| Compound | Space group | System | Method | Remark | Result |
|---|---|---|---|---|---|
| Au(111) in contact with BaF2(111) | - | - | r2SCAN+rVV10 | - | spacing 2.66 Å |
| Ca5SeS4 | C2/m | at 300 K | DFT (r2SCAN) | - | frequency below which heat is carried in 100 nm grains (50%) 111 cm-1; frequency below which heat is carried in 100 nm grains (90%) 216 cm-1 |
| La2PdZnO6 | R-3 | - | DFT (r2SCAN) | - | lowest optical phonon at the zone centre (negative if imaginary) 48.41 cm⁻¹ |
| BaIn2Br6 | R3 | - | r2SCAN+rVV10 | - | electron mass (in the ab plane) 0.77 m_e; electron mass (along c) 0.47 m_e |
| P2Zr2O9 on a GaN substrate | - | - | r2SCAN with hybrid band edges | a learned potential made the glass; this method failed a lab check: barrier for electrons | electron barrier 2.866 eV |
| Ti2MnCo | P4/mmm | - | DFT (r2SCAN) | - | plasma frequency 3.28 eV; rms Fermi velocity 4.34 ×10⁵ m/s; resistivity times mean free path 21.6 ×10⁻¹⁶ Ω m²; lowest plasma frequency 3.03 eV; highest plasma frequency 3.40 eV; resistivity times mean free path along best axis 20.0 ×10⁻¹⁶ Ω m² |
| DyCrO4 | I4_122 | - | r2SCAN+U | 4f levels left out | computed band gap 0.39 eV |
| C8H6S2 | P2_1/c | uniaxially strained by -1.5% along [001] | SCC-DFTB+LJ (tight binding) | - | electron effective mass 8.16 m_e |
| Sm-type Tm | - | - | r2SCAN, with independent particles | - | film's extinction coefficient k at 365 nm 2.80; film's refractive index n at 365 nm 1.73 |
| Mg3CdS4 | Cmmm | - | TPSS | - | computed band gap 1.85 eV |
| ScTi2Al5 | I4/mmm | - | DFT (r2SCAN) | - | bulk modulus 104 GPa |
| Cr3.75Ta1.25Si3 | I4/mcm | random mixed crystal | DFT (r2SCAN) | - | volume 13.4 Å³/atom |
| In8Bi | I4/mmm | - | DFT (r2SCAN) | - | states at the Fermi level 0.47 per eV per atom |
| AgCu2SiF8 | P-1 | - | r2SCAN shifted to the HSE06 gap | - | computed onset above band gap 0.04 eV; onset of direct absorption at 10 per μm 0.70 eV; direct absorption at 589 nm 0.91 per μm |
| SrPt2GaSi | P4/nmm | - | DFT (r2SCAN) | - | resistivity times mean free path along worst axis 30.6 ×10⁻¹⁶ Ω m² |
| a-Se60Ge30Sb10 | - | - | r2SCAN+rVV10 | a learned potential made the glass | mean Born charge (Ge) 2.40 e; mean Born charge (Sb) 2.86 e; mean Born charge (Se) -1.64 e |